First-principles data

At the DFT (r2SCAN) level, a neutral Co vacancy in thiospinel Ni2CoS4 (Fd-3m) (Co-rich) shows a ΔEf of 1.89 eV. According to PET-OMat-S (machine-learned potential), a neutral vacancy on the yttrium sublattice (12-fold site) in Y4RuIr (C2/c) (pure-element reservoirs, 24-atom supercell) has a ΔEf of 2.27 eV. At the BLYP level, a neutral Pd vacancy in Na2PdO3 (C2/m) (36-atom cell, from the pure elements) (remark: doubtful: it includes the strain energy of another functional's geometry) shows a ΔEf of 5.42 eV. According to hybrid DFT (HSE06), a neutral lithium interstitial in ordered Cd0.25Zn0.75S0.75Se0.25 (Amm2) (pure-element reservoirs, 32-atom supercell) (remark: doubtful: it includes the strain energy of another functional's geometry) has a ΔEf of 0.83 eV. At the r2SCAN+D3(BJ) level, a neutral vacancy on the fluorine sublattice (site 5 of 6) in BaBi2F12 (P-1) (pure-element reservoirs, 30-atom supercell) (remark: doubtful: a label or description may not fit the structure that was computed) shows a ΔEf of 2.40 eV. At the DFT (r2SCAN) level, a neutral Cu vacancy in ScCuGe (P-62m) (Cu-rich) shows a ΔEf of 1.21 eV. According to DFT (r2SCAN), a neutral vacancy on the antimony sublattice in La4FeSb2S10 (Pbcm) (Wyckoff position 4d at (0.04, 0.96, 0.25), in the Sb-rich limit) has a ΔEf of 0.54 eV. At the r2SCAN+rVV10 level, a neutral vacancy on the molybdenum sublattice in ordered W0.5Mo0.5Te2 (P-6m2) (Mo-rich conditions) shows a ΔEf of 3.85 eV. At the DFT (r2SCAN) level, a neutral vacancy on the lanthanum sublattice in double perovskite La2ZnPtO6 (La-rich conditions) shows a ΔEf of 11.76 eV. According to DFT (PBEsol), a neutral vacancy on the sulfur sublattice in PtS2 (Fd-3m) (supercell size: 24 atoms, chemical potential limit: S-rich) has a ΔEf of 2.02 eV. According to DFT (r2SCAN), a neutral vacancy on the germanium sublattice in chalcopyrite CdGeP2 (Ge-rich conditions) (remark: ends as P on Ge's site beside a vacancy of P) has a ΔEf of 1.83 eV. At the DFT-LDA level, a neutral Li-on-Si antisite in Li2In2SiS6 (Cc) (44-atom cell, from the pure elements) (remark: doubtful: it includes the strain energy of another functional's geometry) shows a ΔEf of 2.52 eV. According to MS-B86bl, neutral silver on the gold site in Pd5Au2Ag (Pbam) (pure-element reservoirs, 32-atom supercell) (remark: doubtful: it includes the strain energy of another functional's geometry) has a ΔEf of 0.17 eV. According to DFT (r2SCAN), a neutral vacancy on the silicon sublattice in W3Si4 (I4/mmm) (4e (0, 0, 0.43), Si-rich environment) has a ΔEf of 2.53 eV. At the PET-OMat-S (machine-learned potential) level, a neutral Sc-on-Mn antisite in ScMnRh6 (Pmmm) (32-atom cell, from the pure elements) shows a ΔEf of -1.94 eV. According to hybrid DFT (HSE06), a neutral copper interstitial in ordered Sn0.125Ge0.25Si0.625 (P-42m) (pure-element reservoirs, 32-atom supercell) (remark: doubtful: it includes the strain energy of another functional's geometry) has a ΔEf of 1.65 eV. At the MS-PBEl level, a neutral Mn vacancy in Cu2MnSiS4 (Pmn21) (32-atom cell, from the pure elements) (remark: doubtful: it includes the strain energy of another functional's geometry) shows a ΔEf of 1.96 eV. According to r2SCAN+rVV10, a neutral vacancy on the lanthanum sublattice in ordered La3PSe1.5S0.5 (C2/m) (Wyckoff 4i, x = 0.5, y = 0, z = 0.26, lanthanum-rich growth) has a ΔEf of 3.08 eV. According to DFT (r2SCAN), a neutral vacancy on the nitrogen sublattice in cubic Hf3N4 (N-rich conditions) has a ΔEf of 3.21 eV. According to DFT (r2SCAN), a neutral Ge vacancy (4-fold site) in Zr2Ge3SiN8 (Imm2) (28-atom cell, from the pure elements) (remark: doubtful: the cell, or its vacuum, may be too small for this result) has a ΔEf of 6.70 eV. At the DFT (PBEsol) level, a neutral vacancy on the gallium sublattice (next to 2 N) in InGa2N2As (Imm2) (pure-element reservoirs, 30-atom supercell) shows a ΔEf of 0.06 eV. At the DFT (PBEsol) level, neutral zirconium on the cobalt site (site 1 of 4) in Zr3Co8Ni (Cm) (pure-element reservoirs, 36-atom supercell) (remark: doubtful: it relaxed to a cell whose proportions differ from the given one's by over 8%) shows a ΔEf of 0.62 eV. At the optB86b-vdW level, neutral magnesium on the tin site (site 1 of 2) in CsRbMgSn (Amm2) (pure-element reservoirs, 32-atom supercell) (remark: doubtful: it includes the strain energy of another functional's geometry) shows a ΔEf of 1.80 eV. According to hybrid DFT (HSE06), a neutral vacancy on the zinc sublattice in TaPd9Zn2 (P4/mmm) (pure-element reservoirs, 48-atom supercell) (remark: doubtful: it includes the strain energy of another functional's geometry) has a ΔEf of 3.01 eV. At the DFT (PBEsol) level, a neutral Ta-on-Co antisite (next to 8 Co, 1 Nb and 3 W) in TaNbW2Co12 (P3m1) (48-atom cell, from the pure elements) (remark: doubtful: the cells may be in different spin or electronic states, so their differences needn't come from the stated change) shows a ΔEf of 1.41 eV. According to DFT (PBEsol), neutral vanadium on the tungsten site in V3W (Fm-3m) (supercell size: 32 atoms, chemical potential limit: W-rich) has a ΔEf of 0.26 eV. At the MS1 level, a neutral F interstitial in FrAsH (C2/m) (36-atom cell, from the pure elements) (remark: doubtful: it includes the strain energy of another functional's geometry) shows a ΔEf of -3.49 eV. At the PET-MAD-S 1.6 (machine-learned potential) level, a neutral Bi-on-Zr antisite (4-fold site) in Zr6SnBi2 (P31m) (27-atom cell, from the pure elements) shows a ΔEf of 2.03 eV. At the r2SCAN+rVV10 level, a neutral vacancy on the sulfur sublattice in In2SeS2 (I41md) (S-rich conditions) shows a ΔEf of 1.96 eV. According to DFT (r2SCAN), a neutral O vacancy in BaBiO(BO3) (Pnma) (site 4c at 0.42 0.25 0.58, O-rich) has a ΔEf of 3.39 eV. At the AM05 level, a neutral Pt vacancy (4-fold site) in Sr2RhPt3Si4 (P-4m2) (30-atom cell, from the pure elements) (remark: doubtful: it includes the strain energy of another functional's geometry) shows a ΔEf of 2.90 eV. According to DFT (r2SCAN), a neutral Zr-on-Pd antisite (site 3 of 4) in MgZr2Pd9 (P4/mmm) (24-atom cell, from the pure elements) has a ΔEf of 1.83 eV.